GGA-PBEsol gives Cd2Hg3S3Se2 (Imm2) a unit cell volume of 528.7 Å³ and a number of formula units Z of 2. BLYP gives RbSn2Br5 (I4/mcm, tetragonal) a unit cell volume of 1295 Å³ and a number of formula units Z of 4. HSE06+D3 predicts that TiBr2 (P-3m1, trigonal) has a unit cell volume (3 atoms) of 75.81 Å³. GGA-PBEsol gives Pb2HgS3 (Immm, orthorhombic) a unit-cell volume (12 atoms) of 287.2 Å³.